rutile SnO2 (P42/mnm), Sn vacancy | PBE0 (remark: v_Sn(-4) may not be converged; v_Sn can rearrange into a lower defect) | (3−/4−) level relative to the valence band maximum: 2.85 eV
orthorhombic Ca2Si, La at the Ca position (La_Ca), direct coordinates 0.02 0.25 0.18, Wyckoff symbol 4c | r2SCAN with HSE06 band edges (remark: further charges may be stable) | (+/0) level relative to the valence band maximum: 0.70 eV | (+/0) level's depth below the conduction band minimum: 0.01 eV
ordered CuGa0.5Al0.5O2 (#164), Si at the Ga position (Si_Ga) | hybrid DFT (HSE06) | (+/0) level relative to the valence band maximum: 2.80 eV | (+/0) level's depth below the conduction band minimum: 0.09 eV
Ga2S3 (#44), P at the S position (P_S), crystallographic site 4d, (x, y, z) = (0, 0.33, 0.24) | r2SCAN with HSE06 band edges (remark: further charges may be stable) | (0/−) level relative to the valence band maximum: 0.51 eV | (0/−) level's depth below the conduction band minimum: 2.07 eV
AgInS2 (R-3m), substitutional Er on the Ag site | hybrid DFT (HSE06) (remark: further charges may be stable; 4f levels left out) | (2+/+) level relative to the valence band maximum: 0.87 eV | (2+/+) level's depth below the conduction band minimum: 0.04 eV | (+/0) level relative to the valence band maximum: 0.90 eV | (+/0) level's depth below the conduction band minimum: 0.01 eV
Rb3Tl2I5 (#12), H in an interstitial position (H_i) | r2SCAN+rVV10 with HSE06 band edges | (+/0) level relative to the valence band maximum: 1.64 eV | (+/0) level's depth below the conduction band minimum: 2.17 eV | (0/−) level relative to the valence band maximum: 1.80 eV | (0/−) level's depth below the conduction band minimum: 2.01 eV
In3GaO6 (Ia-3), In vacancy | r2SCAN with HSE06 band edges | (3+/2+) level relative to the valence band maximum: 0.13 eV | (3+/2+) level's depth below the conduction band minimum: 2.62 eV | (2+/+) level relative to the valence band maximum: 0.95 eV | (2+/+) level's depth below the conduction band minimum: 1.80 eV | (+/0) level relative to the valence band maximum: 1.34 eV | (+/0) level's depth below the conduction band minimum: 1.41 eV
Janus SnSeS, native S interstitial (S_i) | hybrid DFT (HSE06) (remark: further charges may be stable) | (4+/2+) level relative to the valence band maximum: 0.54 eV | (4+/2+) level's depth below the conduction band minimum: 1.08 eV | (2+/0) level relative to the valence band maximum: 0.66 eV | (2+/0) level's depth below the conduction band minimum: 0.96 eV
kesterite Ag2ZnGeS4 (I-4), Zn vacancy | hybrid DFT (HSE06) (remark: further charges may be stable) | (2+/0) level relative to the valence band maximum: 0.27 eV | (2+/0) level's depth below the conduction band minimum: 1.89 eV | (0/2−) level relative to the valence band maximum: 0.77 eV | (0/2−) level's depth below the conduction band minimum: 1.39 eV
ordered Hf0.5Zr0.5O2 (#7), pair made of F at the O position and Ga at the Hf position (F_O–Ga_Hf), alloy with ordered site occupancy | DFT (r2SCAN) (remark: the host may rearrange around F_O–Ga_Hf(-2)) | (0/2−) level relative to the valence band maximum: 4.19 eV
α-quartz SiO2 (#154), pair made of C at the Si position and K in an interstitial position (C_Si–K_i) | PBE0 | (2+/+) level relative to the valence band maximum: 1.04 eV | (+/0) level relative to the valence band maximum: 5.77 eV
Zn3P2S8 (P-4n2), Cl on S's site, site 8i at 0.03 0.24 0.37 | hybrid DFT (HSE06) | (+/−) level relative to the valence band maximum: 1.78 eV | (+/−) level's depth below the conduction band minimum: 1.67 eV
CaAl2O4 (P21/c), Al on Ca's site, site 4e at 0.0 0.21 0.13 | hybrid DFT (HSE06) (remark: further charges may be stable) | (+/−) level relative to the valence band maximum: 5.37 eV | (+/−) level's depth below the conduction band minimum: 0.89 eV
Cu2MoS4 (P-42m), P on S's site | hybrid DFT (HSE06) | (0/−) level relative to the valence band maximum: 1.09 eV | (0/−) level's depth below the conduction band minimum: 0.74 eV
B1 MgO, pair made of Ga at the Mg position and the O vacancy (Ga_Mg–V_O) | PBE0 | (3+/2+) level relative to the valence band maximum: 2.48 eV | (2+/+) level relative to the valence band maximum: 3.08 eV | (+/0) level relative to the valence band maximum: 5.90 eV | (0/−) level relative to the valence band maximum: 6.24 eV
bismoclite (BiOCl), F at the O position (F_O) | r2SCAN+rVV10 with HSE06 band edges | (+/0) level relative to the valence band maximum: 3.58 eV | (+/0) level's depth below the conduction band minimum: 0.00 eV